DFT results

Compound	Space group	Method	Result
Ag4 Au1 Pt1	P4/mmm	r²SCAN	unit cell volume (6 atoms) 101.2 Å³; volume per atom 16.87 Å³
half-Heusler LiAuSb	-	r²SCAN	unit cell volume (12 atoms) 253.2 Å³; volume per atom 21.10 Å³
C2 Rh1 Y1	Amm2	r²SCAN	unit cell volume (8 atoms) 106.7 Å³
SnGe7Se5S3	Pm	rev-vdW-DF2	unit cell volume 367.1 Å³; number of atoms in the cell 16; volume per atom 22.94 Å³